Sb4AlNAs4 (space group I-4, No. 82), +0.5% [110] uniaxial strain; PBEsol; frequency of the lowest Γ-point optical mode (negative values denote imaginary frequencies): 48.91 cm⁻¹
Ga2O3 (space group Ia-3); HSE06; frequency of the lowest Γ-point optical mode (negative values denote imaginary frequencies): 145.2 cm⁻¹
orthorhombic SnPd; HSE06; frequency of the lowest Γ-point optical mode (negative values denote imaginary frequencies): 62.68 cm⁻¹
Ga2La4N (space group I4/mmm, No. 139); PET-MAD-S 1.6 (machine-learned potential); frequency of the lowest Γ-point optical mode (negative values denote imaginary frequencies): 37.37 cm⁻¹
Mo5Ta4 (space group P-3m1, No. 164); EAM (force field); frequency of the lowest Γ-point optical mode (negative values denote imaginary frequencies): 91.50 cm⁻¹
Al4Ir5RuMo2 (space group I4/mmm, No. 139), +1.6% [100] uniaxial strain; r2SCAN; frequency of the lowest Γ-point optical mode (negative values denote imaginary frequencies): 97.51 cm⁻¹
Cu3CdRh2 (space group Cmmm, No. 65), with the lattice vectors of Rh2CdZn3; r2SCAN; frequency of the lowest Γ-point optical mode (negative values denote imaginary frequencies): 72.77 cm⁻¹
hexagonal PdTe, -2.25% [0001] uniaxial strain; r2SCAN; frequency of the lowest Γ-point optical mode (negative values denote imaginary frequencies): 65.55 cm⁻¹
cubic Al3Zr, at p = 12 GPa; EAM (force field); frequency of the lowest Γ-point optical mode (negative values denote imaginary frequencies): 155.0 cm⁻¹
Sn2Ca (space group P-3m1, No. 164), +4.5% [11-20] uniaxial strain; PBEsol; frequency of the lowest Γ-point optical mode (negative values denote imaginary frequencies): 133.7 cm⁻¹
AgTlS (space group P4/nmm); r²SCAN+rVV10; frequency of the lowest Γ-point optical mode (negative values denote imaginary frequencies): 37.03 cm⁻¹
MgAg2GeSeTe3 (space group Cm, No. 8); r2SCAN; frequency of the lowest Γ-point optical mode (negative values denote imaginary frequencies): 32.61 cm⁻¹
Al2In3P3As2 (space group Imm2, No. 44), biaxially strained by +2% in the (001) plane; r2SCAN; frequency of the lowest Γ-point optical mode (negative values denote imaginary frequencies): 50.63 cm⁻¹
Pd2LaCaAs2 (space group P-3m1, No. 164), +2.4% [11-20] uniaxial strain; PBEsol; frequency of the lowest Γ-point optical mode (negative values denote imaginary frequencies): 58.49 cm⁻¹
CdZn7S4Se4 (space group P3m1); r2SCAN; frequency of the lowest Γ-point optical mode (negative values denote imaginary frequencies): 25.12 cm⁻¹; directionally averaged lattice thermal conductivity κL at 300 K: 6.872 W m⁻¹ K⁻¹; κph(300 K) perpendicular to the c axis: 7.615 W m⁻¹ K⁻¹; lattice thermal conductivity in the c direction at 300 K: 5.385 W m⁻¹ K⁻¹; average κL at 300 K (isotopically pure): 7.129 W m⁻¹ K⁻¹
PdCo3Ni2 (space group P-6m2, No. 187), biaxially strained by -1% in the (11-20) plane; EAM (force field); frequency of the lowest Γ-point optical mode (negative values denote imaginary frequencies): 57.30 cm⁻¹